Computed values

Compound, Symmetry, Functional, Remark, Result
SrAg3Ga2, "C2/m, No. 12", DFT-r2SCAN, -, cell volume 513.8 Å³; number of formula units Z 4; volume per atom 21.41 Å³
Ti3S4, "C2/m, No. 12", DFT-r2SCAN, -, cell volume (14 atoms) 240.8 Å³
AgZn2GaS4, "I-42m, No. 121", DFT-r2SCAN, -, unit cell volume (Z = 2) 327.8 Å³
Ru8Al4Ge3Si6, "C2/c, No. 15", DFT-r2SCAN, -, conventional cell volume 1182 Å³; number of atoms in the cell 84
In2SbAsS6Se2, "P1, No. 1", DFT-PBEsol, -, cell volume (Z = 1) 323.4 Å³
NaMo2O5, "C2/m, No. 12", r²SCANh, -, conventional cell volume 374.7 Å³; number of formula units Z 4
L12 TiIr3, "Pm-3m, No. 221", PET-OMat-S (machine-learned potential), -, unit cell volume 58.19 Å³; number of atoms in the cell 4
C21H16Cl2O, "P-1, No. 2", r²SCAN+rVV10, -, volume of the conventional unit cell 843.2 Å³; number of atoms in the cell 80
Nb, "Fd-3m, No. 227", MACE-MPA-0 (machine-learned potential), -, unit cell volume 455.1 Å³; number of atoms in the cell 24
VMn5Ru6, "Cmmm, No. 65", DFT-r2SCAN, -, volume of the conventional unit cell (Z = 2) 322.6 Å³
Mg2CdSe3, C2/m, DFT-HSE06, -, volume of the unit cell 510.8 Å³; number of formula units Z 4
CdWS4, "I4_1/a, No. 88", r²SCAN+SOC, -, cell volume V (Z = 4) 650.1 Å³; volume per atom 27.09 Å³
Ba2Pt4Si, R3m, DFT-r2SCAN, -, "volume of the conventional unit cell (hexagonal axes, Z = 3) 501.1 Å³"
Sc4SeS3Cl4, "Fmm2, No. 42", rVV10, -, unit cell volume (Z = 4) 1135 Å³
CuAu-ordered Ga2SbAs, "P-4m2, No. 115", DFT (LDA), -, cell volume 101.4 Å³; number of atoms in the cell 4
BiGe5Se6, P21/m, rev-vdW-DF2, -, unit-cell volume (Z = 2) 578.2 Å³
Cu3Ag2In, C2, optPBE-vdW, -, cell volume (Z = 2) 190.4 Å³
BTe3O3F15, "P6_3/m, No. 176", r²SCAN+rVV10, -, cell volume V 604.1 Å³; number of atoms in the cell 44
vacancy-ordered double perovskite Rb2TiCl6, -, DFT-r2SCAN, -, volume of the conventional unit cell 994.2 Å³; number of formula units Z 4; volume per atom 27.62 Å³
Mg4P2BrCl, "I-4, No. 82", MACE-MPA-0 (machine-learned potential), -, volume of the conventional unit cell 424.7 Å³; number of atoms in the cell 16
TaIrAl, "Imma, No. 74", optPBE-vdW, -, cell volume V (12 atoms) 188.0 Å³; volume per atom 15.66 Å³
YbCrSb3, "Pbcm, No. 57", DFT-r2SCAN, -, volume of the unit cell (Z = 4) 487.8 Å³; volume per atom 24.39 Å³
YAgOSe, "P4/nmm, No. 129", DFT-r2SCAN, -, cell volume V (Z = 2) 146.4 Å³
PdCuPO, P4/nmm, DFT-PBEsol, -, volume of the conventional unit cell 121.6 Å³; number of formula units Z 2; volume per atom 15.20 Å³
PuPt3, Pm-3m, AM05, doubtful, unit cell volume 67.96 Å³; number of formula units Z 1
Sc2AlN3, R3, DFT-PBE, -, "conventional cell volume (hexagonal axes, Z = 6) 453.1 Å³"
TaSiSb, "P4/nmm, No. 129", DFT-r2SCAN, -, cell volume V (Z = 2) 109.3 Å³
MgSnO2, "Pmm2, No. 25", rev-vdW-DF2, -, unit cell volume (16 atoms) 273.4 Å³
HfTaC2, "R-3m, No. 166", SevenNet-0 (machine-learned potential), -, "cell volume V (hexagonal axes, Z = 3) 142.0 Å³"
RbNaCaLu4O8, "Cmc2_1, No. 36", DFT-r2SCAN, -, unit cell volume (60 atoms) 847.8 Å³; volume per atom 14.13 Å³
Sn2Zn2SSe3, R3m, r²SCAN+rVV10, -, volume of the unit cell (hexagonal axes) 662.3 Å³; number of atoms in the cell 24
PNO, "P3_2, No. 145", PET-OMAD-S (machine-learned potential), -, unit cell volume (Z = 3) 101.8 Å³